Computed values

- Ag2InBS4 [I-4], S on In's site, in the growth that favours it most: r²SCAN with HSE06 band edges (remark: further charges may be stable) formation energy in the 0 charge state with the Fermi level at the valence band maximum 2.15 eV, formation energy in the -1 charge state with the Fermi level at the valence band maximum 2.88 eV, formation energy in the -2 charge state with the Fermi level at the valence band maximum 4.60 eV, formation energy in the -3 charge state with the Fermi level at the valence band maximum 6.19 eV
- rhombohedral ordered Si₀.₂₅Ge₀.₇₅ [#160], -3% (0001) biaxial strain: r²SCAN50 calculated band gap 2.60 eV
- monoclinic Fe₂PbCl₈ [#12]: r²SCAN+U+rVV10 electron effective mass mn* (density of states) 16 m0, effective density of states for electrons at T = 300 K 1.6e+21 cm^-3, splitting between the lowest CB and the next like-spin CB 0.00 eV, mh* 4.0 m0, hole DOS effective mass 7.6 m0, valence band effective density of states Nv at 300 K 5.2e+20 cm^-3
- orthorhombic In₅PdNiSr [#44]: r2SCAN elastic stiffness constant C44 32.4 GPa, elastic stiffness constant C55 30.5 GPa, elastic stiffness constant C66 40.4 GPa